cubic ZrIrCuIn [F-43m] by HSE06 → cell volume 271.1 Å³, number of atoms in the cell 16
hexagonal In2GaAlO6 [P-6m2] by r2SCAN → volume of the conventional unit cell 111.9 Å³, number of formula units Z 1
monoclinic Sn2CSi5 [Cm] by PBE → cell volume 329.3 Å³, number of atoms in the cell 16
hexagonal TiNbCAs [P6_3mc] by HSE12+SOC → volume of the conventional unit cell 107.6 Å³, number of atoms in the cell 8
Na2OsF6 [P-31m] by r2SCAN → volume of the conventional unit cell (9 atoms) 118.1 Å³
Zr4CuP [P4/mcc] by PBEsol → unit cell volume 218.5 Å³, number of formula units Z 2
chalcopyrite lithium thioindate by HSEsol+SOC → unit cell volume (16 atoms) 354.6 Å³
rhombohedral In2Al2PAs3 [R3m] by HSE06 → unit cell volume (hexagonal axes, 24 atoms) 598.7 Å³